At the PET-OMAD-S (machine-learned potential) level, AlGa<sub>5</sub>As<sub>6</sub> [Pmm2] shows a cell volume (12 atoms) of 273.1 Å³.
According to PET-OMat-S (machine-learned potential), InY<sub>3</sub>N [Pm-3m] has a cell volume of 111.9 Å³ and a number of atoms in the cell of 5.
At the PBEsol level, AgCuPdSn [R3m] shows a cell volume (hexagonal axes) of 382.2 Å³ and a number of formula units Z of 6.
According to r2SCAN, Ir<sub>2</sub>MnZr [P4/mmm] has a cell volume (Z = 1) of 63.20 Å³.
According to mBEEF, RuRb<sub>2</sub>ClBr<sub>5</sub> [I4mm] (remark: doubtful: the cell isn't fully relaxed) has a cell volume of 589.7 Å³ and a number of formula units Z of 2.
At the r2SCAN level, HfLiRbF<sub>6</sub> [F-43m] shows a cell volume (Z = 4) of 556.9 Å³ and a volume per atom of 15.47 Å³.
According to WC, ordered In<sub>0.5</sub>Ga<sub>0.5</sub>P<sub>0.5</sub>Sb<sub>0.5</sub> [Cm] has a cell volume (16 atoms) of 437.8 Å³.
At the r²SCAN+rVV10 level, GaBiSeTe<sub>2</sub> [R-3m] shows a cell volume (hexagonal axes) of 878.7 Å³, a number of formula units Z of 6 and a volume per atom of 29.29 Å³.
According to vdW-DF, AlBaSr<sub>2</sub> [P4mm] has a cell volume of 176.2 Å³ and a number of formula units Z of 1.
At the r2SCAN level, Ti4Co3 [R-3] shows a cell volume (hexagonal axes) of 582.1 Å³ and a number of formula units Z of 6.
At the r2SCAN level, Co2PbGe2 [P-3m1] shows a cell volume of 80.46 Å³ and a number of atoms in the cell of 5.
At the r²SCAN+rVV10 level, Y3Cu2 [Cmmm] shows a cell volume of 238.7 Å³ and a number of formula units Z of 2.
According to PBEsol, AgCu3S2 [R-3m] has a cell volume (hexagonal axes, Z = 3) of 276.3 Å³.
At the MS2 level, orthorhombic tridymite (silicon(IV) oxide) [C222<sub>1</sub>] shows a cell volume (Z = 8) of 365.4 Å³ and a volume per atom of 15.22 Å³.
At the PET-OMAD-S+D3(BJ) (machine-learned potential) level, ordered Cs<sub>0.5</sub>K<sub>1.5</sub>Se<sub>2.5</sub>S<sub>0.5</sub> [P1] shows a cell volume (10 atoms) of 279.8 Å³.
At the r²SCAN0 level, chalcopyrite CuBSe<sub>2</sub> shows a cell volume (16 atoms) of 268.3 Å³.